Task: estimate the r²SCAN+rVV10 result for Rb2CeNd2Se6 (C2/m) (remark: 4f levels left out).
Answer: E above hull 43 meV per atom and crystallographic density D_x 4.70 g/cm^3

Task: estimate the r²SCAN+D4 result for InGa3Te2Se2 (R3m) (+1% biaxial strain in the (0001) plane).
Answer: strain energy per atom 1.641 meV per atom and mean biaxial stress (tension positive) 0.899 GPa

Task: estimate the PBEsol result for the Se_Br defect (site 1 of 4) in cesium tetrabromothallate(III) (CsTlBr4) (P212121) (6.25% Se) (remark: doubtful).
Answer: calculated HOMO-LUMO energy gap ΔE_HL 0.000 eV

Task: estimate the r²SCAN+rVV10 result for Ba6P3O (Cmc21).
Answer: elastic constant C44 8.0 GPa, elastic constant C55 9.3 GPa and elastic constant C66 5.1 GPa

Q: What does r2SCAN give for F on O's site next to N on O's site in cubic Sc2O3 (Ia-3)?
A: The (3+/2+) level relative to the valence band maximum is 0.85 eV, the (2+/+) level relative to the valence band maximum is 0.77 eV, the (+/0) level relative to the valence band maximum is 1.22 eV, the acceptor ionization energy (0/-) is 4.70 eV and the (-/2-) level relative to the valence band maximum is 4.81 eV.

Q: What does r²SCAN+U give for Ca3Mn2O7 (Cmc21)?
A: The mean net atomic charge of Ca from Bader analysis is 1.59 e, the mean net atomic charge of Mn from Bader analysis is 2.01 e and the mean net atomic charge of O from Bader analysis is -1.26 e.

Task: estimate the r2SCAN result for amorphous iron-cobalt-yttrium-boron (39 at.% Fe, 21 at.% Co, 15 at.% Y and 25 at.% B) (remark: a learned potential made the glass).
Answer: mass density ρ_m 6.50 g/cm^3

Q: What does r²SCAN+rVV10 with HSE06 band edges give for a hexagonal ZnO (0001)A/cubic Si (111) junction, lattice match 2 (remark: this method missed its lab check)?
A: The E_c(ZnO) - E_c(Si) is 0.36 eV.

Q: What does r²SCAN shifted to the HSE06 gap give for SrCa3Ge2 (Pmc21)?
A: The calculated offset of the absorption onset above the band gap is 0.16 eV, the threshold energy for direct absorption of 10 per micrometer is 1.69 eV, the direct optical absorption coefficient α at λ = 589 nm is 50 per μm and the theoretical maximum power conversion efficiency of a 0.5 μm thick solar cell from direct absorption is 23.8 %.

Task: estimate the r²SCAN+rVV10 with HSE06 band edges result for Pm-3m CsPbF3(110) on R-3c GaBO3(10-14).
Answer: E_v(CsPbF3) - E_v(GaBO3) 2.63 eV

Task: estimate the r2SCAN result for ScNbAs2 (R3m).
Answer: Nb NQCC (absolute value) 34.2 MHz and highest pure quadrupole resonance frequency of niobium 5.70 MHz

Q: What does HSE06 with spin–orbit coupling give for holes in AgHg2GaS4 (I-42m)?
A: The maximum PF/τ at 300 K with a Seebeck coefficient of at least 100 μV/K in magnitude is 15 ×10¹⁰ W/(m K² s).

Task: estimate the r2SCAN result for MoMnP (P21/m).
Answer: minimum manganese–phosphorus bond distance d_min 2.29 Å and minimum molybdenum–phosphorus bond distance d_min 2.44 Å

Q: What does r²SCAN and r²SCAN+rVV10 give for In2Se5 (Cc) (remark: signs depend on the cell's orientation)?
A: The lattice contribution to the linear electro-optic coefficient r11 is 3.91 pm/V, the lattice contribution to the linear electro-optic coefficient r31 is -1.95 pm/V, the lattice contribution to the linear electro-optic coefficient r53 is -0.62 pm/V, the lattice contribution to the linear electro-optic coefficient r23 is 0.97 pm/V, the lattice contribution to the linear electro-optic coefficient r21 is -0.57 pm/V and the lattice contribution to the linear electro-optic coefficient r62 is 0.66 pm/V.

Q: What does HSE06 with spin–orbit coupling give for electrons in Ga3AlN4 (Cm)?
A: The peak τ-scaled power factor σS²/τ at 300 K is 2.0 ×10¹⁰ W/(m K² s), the peak τ-scaled power factor σS²/τ at 600 K is 5.5 ×10¹⁰ W/(m K² s) and the peak τ-scaled power factor σS²/τ at 900 K is 9.8 ×10¹⁰ W/(m K² s).

Task: estimate the r2SCAN result for YCu4Si3 (P4/mmm).
Answer: ratio of absorption cross-section to particle volume for a small sphere suspended in water at wavelengths of 400 to 700 nm 19 μm²/μm³ and ratio of absorption cross-section to particle volume for a small sphere suspended in water at wavelengths of 700 to 1350 nm 7.7 μm²/μm³

Task: estimate the r2SCAN result for Sc4W2In3C3 (C2/c).
Answer: V/N 16.6 Å³/atom

Q: What does r²SCAN+rVV10 give for HgZn3Si12P3 (P-31m)?
A: The crystallographic density D_x is 3.35 g/cm^3, the ΔE vs. competing phases is 72 meV per atom and the E_coh is 3.96 eV/atom.

Task: estimate the SevenNet-l3i5 (machine-learned potential) result for Ta4Al5 (I4/mmm) (remark: without LO-TO splitting).
Answer: highest optical phonon frequency at Γ 356 cm^-1

Task: estimate the PBEsol result for aluminum monoxycarbide (Al2CO) (R-3m).
Answer: bulk modulus K 195 GPa

Task: estimate the HSE06 with spin–orbit coupling result for electrons in Ca3Ga2N4 (C2/c).
Answer: thermoelectric power (TEP) at 600 K with doping of 1e+18 per cubic centimetre -418 μV K⁻¹, thermoelectric power (TEP) at 600 K with doping of 1e+19 per cubic centimetre -228 μV K⁻¹ and thermoelectric power (TEP) at 600 K with doping of 1e+20 per cubic centimetre -85 μV K⁻¹

Q: What does r²SCAN+U give for Sr3Cr2HfO9 (C2)?
A: The bulk modulus K is 178 GPa.

Task: estimate the SevenNet-0 (machine-learned potential) result for AgCu4Al3 (P3m1).
Answer: Hill shear modulus 32.41 GPa, E_VRH 88.52 GPa, second-order elastic constant C11 140.5 GPa, second-order elastic constant C12 87.58 GPa, second-order elastic constant C13 86.53 GPa and second-order elastic constant C33 194.6 GPa

Q: What does HSE06 give for the O_P defect in In3NP2 (I-4m2) (1 in 10)?
A: The ΔE_sub is -1.25 eV.